DFT results

K4SnSiS6 (P1) / r²SCAN+rVV10 / m*_DOS (electrons) 1.2 m₀ / effective density of states in the conduction band at 300 K 3.2e+19 cm⁻³ / energy separation between the two lowest conduction bands 0.84 eV / hole eff. mass 7.3 m₀ / hole DOS mass m_dh 9.4 m₀ / 300 K effective density of valence-band states N_V 7.2e+20 cm⁻³
KBSe4 (No. 15) / r²SCAN+rVV10 / m*_DOS (electrons) 1.4 m₀ / effective density of states in the conduction band at 300 K 4.2e+19 cm⁻³ / energy separation between the two lowest conduction bands 0.45 eV / hole eff. mass 1.2 m₀ / hole DOS mass m_dh 1.5 m₀ / 300 K effective density of valence-band states N_V 4.7e+19 cm⁻³
CsKFeBr4 (No. 2) / r²SCAN+U+rVV10 / m*_DOS (electrons) 23 m₀ / effective density of states in the conduction band at 300 K 2.8e+21 cm⁻³ / energy separation to the next conduction band of the same spin 0.00 eV / hole eff. mass 32 m₀ / hole DOS mass m_dh 12 m₀ / 300 K effective density of valence-band states N_V 1.1e+21 cm⁻³
MoSe2Cl12 (No. 43) / r²SCAN+U+rVV10 / m*_DOS (electrons) 7.3 m₀ / effective density of states in the conduction band at 300 K 5e+20 cm⁻³ / energy separation to the next conduction band of the same spin 0.00 eV / energy distance to the bottom of the conduction band of opposite spin 1.07 eV / hole eff. mass 8.6 m₀ / hole DOS mass m_dh 6.0 m₀